Formula & Symmetry & Functional & Remark & Result \\
\hline
La5Zn4In & P4/mmm & r2SCAN & - & unit-cell volume 273.3 Å³; number of atoms in the cell 10; volume per atom 27.33 Å³ \\
NaBiS₂ (sodium bismuth disulfide) & R-3m, no. 166 & PET-OMAD-S (machine-learned potential) & - & unit cell volume (hexagonal axes, Z = 3) 281.9 Å³; volume per atom 23.49 Å³ \\
α-stannous sulfide & - & rev-vdW-DF2 & - & conventional cell volume (8 atoms) 196.5 Å³; volume per atom 24.57 Å³ \\
PbSe (lead monoselenide) & Cmcm, no. 63 & rev-vdW-DF2 & - & unit cell volume 229.6 Å³; number of formula units Z 4; volume per atom 28.70 Å³ \\
TaVO₄ & Cmmm, no. 65 & PBEsol & not the ground state & cell volume V 129.5 Å³; number of atoms in the cell 12; volume per atom 10.79 Å³ \\
RTA (RTA) & - & PBE0 & - & volume of the conventional unit cell (64 atoms) 958.1 Å³ \\
La₆ZnC₃ & R-3, no. 148 & r2SCAN & - & conventional cell volume (hexagonal axes, Z = 3) 830.4 Å³ \\
Ti₂Ru₄PtAl₃ & R3m, no. 160 & PET-OMat-S (machine-learned potential) & - & unit cell volume (hexagonal axes, Z = 3) 423.4 Å³; volume per atom 14.11 Å³ \\
BiCN₂F & Cmcm, no. 63 & r2SCAN & - & volume of the unit cell (Z = 4) 256.5 Å³ \\
RbVO3 & Pbcm & PBE & - & volume of the conventional unit cell (Z = 4) 369.6 Å³ \\
Sc4RuCu2Zn & R-3m & r2SCAN & - & unit cell volume (hexagonal axes) 411.8 Å³; number of atoms in the cell 24 \\
KMn₂SbO & I4mm, no. 107 & r2SCAN+rVV10 & - & cell volume V 214.6 Å³; number of formula units Z 2 \\
otavite (CdCO3) & R-3c & PET-OMAD-S (machine-learned potential) & - & volume of the conventional unit cell (hexagonal axes) 343.0 Å³; number of formula units Z 6 \\
W₂Co₃Ni₃ & R32, no. 155 & MACE-MPA-0 (machine-learned potential) & - & unit cell volume (hexagonal axes) 289.4 Å³; number of formula units Z 3; volume per atom 12.06 Å³ \\
TaAlB & Cmcm, no. 63 & LDA & - & volume of the unit cell (12 atoms) 146.2 Å³ \\
rock-salt LaP & Fm-3m & r2SCAN & - & volume of the unit cell (Z = 4) 223.8 Å³; volume per atom 27.98 Å³ \\